Computed values

Task: estimate the r²SCAN result for body-centered cubic tantalum.
Answer: conventional cell volume 36.29 Å³ and number of atoms in the cell 2

Q: What does GGA-PBEsol give for trigonal Au2Li in P-3m1, no. 164?
A: The conventional cell volume (Z = 1) is 47.22 Å³.

Task: estimate the EAM (force field) result for CoPt7Ni6 in C2/m.
Answer: conventional cell volume (Z = 2) 354.2 Å³

Q: What does LAK give for In2Al5P6As in R3m?
A: The conventional cell volume (hexagonal axes, 42 atoms) is 956.5 Å³ and the volume per atom is 22.77 Å³.

Task: estimate the GGA-PBE result for trigonal Ge5Si in P-3m1, no. 164.
Answer: conventional cell volume (Z = 2) 281.6 Å³

Task: estimate the GGA-PBEsol result for orthorhombic Al4O5 in Cmcm, no. 63.
Answer: conventional cell volume 371.1 Å³ and number of formula units Z 4

Task: estimate the PET-OMat-S (machine-learned potential) result for B19 AuTi in Pmma, no. 51.
Answer: conventional cell volume 68.45 Å³ and number of atoms in the cell 4

Task: estimate the PBE+U result for orthorhombic CrInO3 in Pnma, no. 62.
Answer: conventional cell volume 220.8 Å³ and number of formula units Z 4